Calculated properties

1. Zn3Ca2Sr in P4/mmm: DFT-PBEsol unit-cell volume 149.7 Å³, number of atoms in the cell 6
2. AlBSb2 in R3m: PET-OMAD-S (machine-learned potential) cell volume V (hexagonal axes, Z = 3) 277.7 Å³
3. TiAl20NiBaNa2O35 in P-1: DFT-r2SCAN unit cell volume (60 atoms) 623.4 Å³
4. GaZn2Te2Cl3 in Cm: r2SCAN+rVV10 conventional cell volume (Z = 2) 452.0 Å³, volume per atom 28.25 Å³
5. AlGa2B2P5 in Cm: MS-PBEl cell volume V 333.2 Å³, number of atoms in the cell 20
6. antiperovskite AlY3C: DFT-PBEsol unit cell volume (Z = 1) 113.0 Å³
7. Cd2MgSe2Te in Imm2: r2SCAN+rVV10 unit-cell volume 356.4 Å³, number of formula units Z 2
8. RuCrZrV in P4mm: DFT-r2SCAN (remark: doubtful) volume of the unit cell (4 atoms) 60.71 Å³
9. Cd2SnSeTe2 in Imm2: SevenNet-0 (machine-learned potential) unit cell volume 339.9 Å³, number of atoms in the cell 12
10. barium iron niobate in P4/mmm: DFT-r2SCAN (remark: not the ground state) cell volume 134.5 Å³, number of formula units Z 1, volume per atom 13.45 Å³
11. AgSrTeF in P4/nmm: r2SCAN+rVV10 unit cell volume 178.2 Å³, number of formula units Z 2
12. Ni3CoSi4 in Pmc2_1: DFT-PBE unit cell volume (16 atoms) 193.7 Å³, volume per atom 12.10 Å³
13. Pb6S2Te3Se in Amm2: DFT-HSE06 unit cell volume 755.6 Å³, number of formula units Z 2, volume per atom 31.48 Å³
14. C16H4Cl4N4 in P-1: HSE06+D3 volume of the unit cell (Z = 1) 368.9 Å³
15. Zn3CdSe3Te in Cm: r2SCANh unit-cell volume 409.3 Å³, number of formula units Z 2, volume per atom 25.58 Å³
16. fcc iridium in Fm-3m: DFT-PBEsol volume of the conventional unit cell (4 atoms) 56.33 Å³
17. W2Zn9Ga3 in P-3m1: DFT-r2SCAN unit cell volume (14 atoms) 220.9 Å³
18. SnAgSbS4 in Imma: DFT-r2SCAN cell volume V (28 atoms) 670.3 Å³, volume per atom 23.94 Å³
19. InHf4C2As in P-6m2: DFT-r2SCAN volume of the unit cell (8 atoms) 133.8 Å³
20. BaMgAg2 in R-3m: DFT-r2SCAN unit cell volume (hexagonal axes, Z = 3) 343.7 Å³
21. V2RhAg2S6 in P-1: DFT-r2SCAN unit cell volume (11 atoms) 219.2 Å³
22. NiLi3O3 in P312: DFT-r2SCAN unit cell volume 118.7 Å³, number of formula units Z 2, volume per atom 8.480 Å³
23. Li4RbCsAsP in Pmm2: rSCAN unit cell volume 202.6 Å³, number of formula units Z 1, volume per atom 25.33 Å³
24. Cd2SSe in I4_1/amd: DFT-r2SCAN volume of the conventional unit cell (16 atoms) 347.1 Å³
25. copper germanium selenide in Cc: DFT-r2SCAN unit cell volume 517.1 Å³, number of atoms in the cell 24
26. SnZnPSb in Cc: DFT-HSE06 volume of the unit cell 429.5 Å³, number of formula units Z 4
27. B19 RhMo: DFT-r2SCAN cell volume 57.92 Å³, number of atoms in the cell 4
28. VRuAgZn in F-43m: DFT-r2SCAN unit cell volume 231.0 Å³, number of atoms in the cell 16
29. WGe2 in I4/mmm: SevenNet-0 (machine-learned potential) unit cell volume 93.08 Å³, number of atoms in the cell 6
30. Ru5Nb3TaTi in Pm: DFT-PBE cell volume V 157.0 Å³, number of atoms in the cell 10
31. InAgOSe in P3m1: MACE-MPA-0 (machine-learned potential) cell volume V 85.54 Å³, number of atoms in the cell 4, volume per atom 21.38 Å³
32. Pb2V3O18Se5 in Pnma: DFT-PBEsol conventional cell volume 1617 Å³, number of formula units Z 4, volume per atom 14.44 Å³